First-principles data

* CdAsP (Pna21): r2SCAN formation energy -0.15 eV/atom
* Sc2N (I4_1/amd, No. 141): r2SCAN formation energy -1.42 eV/atom
* Ba5Ru2O10 (C2221): r2SCAN formation energy -2.36 eV/atom
* Rh3Ga2Al (P4/mmm, No. 123): r2SCAN formation energy -0.87 eV/atom
* Cs3Ag2Cl3IBr (I-4m2, No. 119): r2SCAN formation energy -1.50 eV/atom
* SbAsSe3 (P2_1/m, No. 11): r2SCAN+rVV10 formation energy -0.11 eV/atom
* BaSrAu2P2 (Pmm2), 2 + 2 superlattice: SevenNet-l3i5 (machine-learned potential) formation energy -0.86 eV/atom
* AgMnSnSe4 (Imma, No. 74): r2SCAN (remark: doubtful) formation energy -0.50 eV/atom
* Na2ZrCl6 (R-3): PET-OMAD-S+D3(BJ) (machine-learned potential) formation energy -1.94 eV/atom [expt.: Na2ZrCl6 (P-3m1): formation enthalpy -1835 kJ/mol (298 K)]
* LiAl2 (Fm-3m, No. 225): SOGGA formation energy 0.25 eV/atom
* Ac2GeI2 (R-3m, No. 166): r2SCAN+rVV10 formation energy -1.46 eV/atom
* Sc3InS6 (I41/amd): r2SCAN formation energy -1.83 eV/atom